Calculated properties

## CrPt<sub>3</sub> (#221), on the lattice of CrAu3
SCAN results
density of states within about 0.2 eV of the Fermi level: 1.497 states/eV per atom
mean Fermi velocity: 2.832 10⁵ m/s
spin polarisation near the Fermi level: 48.94 %
largest spin moment on one atom: 3.471 μB
measured: unstrained CrPt3 (Pm-3m): ordered moment 2.22 μB (for Cr, 300 K, ordered alloy)

## BaNpO<sub>4</sub> (#57)
HSE06 results
calculated least direct gap: 3.87 eV
density: 7.67 g/cm³
energy above competing phases: -64 meV/atom

## orthorhombic Ir₂NbScSb₂ (Pmn2₁)
r2SCAN results
bulk over shear modulus: 2.17
longitudinal sound speed: 4.97 km/s
transverse sound speed: 2.66 km/s
mean sound speed: 2.97 km/s
Debye temperature: 324 K
minimum lattice thermal conductivity: 0.77 W/(m K)

## BiRhTe (#198), temperature: 600, bands: hse06
Boltzmann transport with scattering in proportion to the density of states (r2SCAN's bands fitted to HSE06's, with spin-orbit coupling) results
Seebeck coefficient without doping at 600 K, with scattering in proportion to the density of states: 187 μV/K